Simulation summary

WC predicts that monoclinic BaNaSi4 (#10) has a cell volume V (6 atoms) of 141.3 Å³ and a volume per atom of 23.55 Å³.
PBEsol gives B2 NiMn a cell volume V of 22.98 Å³ and a number of atoms in the cell of 2.
HSE06 predicts that monoclinic Mg3HgSe4 (#8) has a cell volume V of 434.3 Å³ and a number of formula units Z of 2.
HSE06+D3 gives CaGeO3 perovskite (#62) a cell volume V of 201.6 Å³ and a number of atoms in the cell of 20.